Simulation summary

Within DFT-HSE06, orthorhombic Sn7Ir3O20 (Cmmm, #65) is found to have a calculated VBM–CBM gap of 1.65 eV.
orthorhombic NbTi2Mo3 (Amm2, #38) was studied in DFT-PBEsol (remark: without LO-TO splitting), where its ω_max(Γ) equals 275 cm⁻¹.
Within DFT-PBEsol, orthorhombic Ni5Al (Cmmm, #65) (under uniaxial strain of -4.5% in the [001] direction) is found to have a frequency of the lowest Γ-point optical mode (negative values denote imaginary frequencies) of 168.0 cm⁻¹.
rhombohedral YScB2N4 (R-3m, #166) (temperature: 300) was studied in DFT-HSE06, where its lattice thermal conductivity along the most conductive direction at room temperature from the Boltzmann transport equation with HSE06 equals 27.00 W/(m·K), its directionally averaged lattice thermal conductivity κL of the isotopically pure crystal at room temperature from the HSE06 phonon BTE equals 22.69 W/(m·K), its four-phonon scattering rate normalized to the total rate for heat-carrying phonons at room temperature (BTE at the HSE06 level) equals 7.9 %, its phonon mean free path at 50% cumulative lattice thermal conductivity at room temperature (BTE, HSE06) equals 74.3 nm, its phonon thermal conductivity along a at room temperature from the BTE with HSE06 force constants equals 20.43 W/(m·K) and its HSE06 phonon thermal conductivity in the b direction at room temperature from Boltzmann transport theory equals 20.43 W/(m·K).
trigonal Pb2La4Cl3 (P-3m1, #164) was studied in rev-vdW-DF2, where its V/N equals 31.6 A^3/atom.
Holes in cubic Al4Sb3As (P-43m, #215) was studied in PBEsol on HSE06 bands with spin–orbit coupling, where its total density-of-states effective mass at room temperature equals 0.64 mₑ, its effective DOS at room temperature equals 1.3 ×10¹⁹ per cm³, its modelled thermoelectric power at 1 × 10¹⁸ carriers/cm³ and 300 K equals 380 μV K⁻¹, its modeled maximum power factor at room temperature equals 22 μW/(cm K²), its high-frequency relative permittivity equals 10.0 and its εs equals 11.5.
Within DFT-r2SCAN, tetragonal CaIrSi3 (I4mm, #107) is found to have a ratio of absorption cross-section to particle volume for a small sphere suspended in water at wavelengths of 400 to 700 nm of 18 μm²/μm³ and a ratio of absorption cross-section to particle volume for a small sphere suspended in water at wavelengths of 700 to 1350 nm of 4.8 μm²/μm³.
Pnma BaCO3(001) on P-3m1 SnS2(0001) was studied in r²SCAN+rVV10, where its work per unit area to separate the interface into two free surfaces equals 0.24 J/m^2, its shortest nearest-neighbor distance across the interface equals 3.09 Å and its potential step due to the interface dipole equals -0.81 eV.
cubic BaSe (100) grown on tetragonal Ba2ZrO4 (001) was studied in r²SCAN+rVV10, where its work per unit area to separate the interface into two free surfaces equals 0.44 J/m^2, its shortest nearest-neighbor distance across the interface equals 3.03 Å and its potential step due to the interface dipole equals 0.72 eV.
PtSeTe on Mo0.5W0.5Se2 was studied in r²SCAN+rVV10, where its areal binding energy equals 15.86 meV Å⁻², its vertical distance between the layers equals 3.663 Å and its interface dipole barrier equals -0.076 eV.
monoclinic C7H6FNO4 (C2/c, #15) was studied in r²SCAN+rVV10, where its CBM effective mass equals 4.10 mₑ.
monoclinic CdZn3Hg2S5Se (Cm, #8) (under biaxial strain of +2.4% in the (001) plane) was studied in DFT-r2SCAN, where its E(ε) − E(0) equals 9.097 meV/atom and its mean biaxial stress (tension positive) equals 2.610 GPa.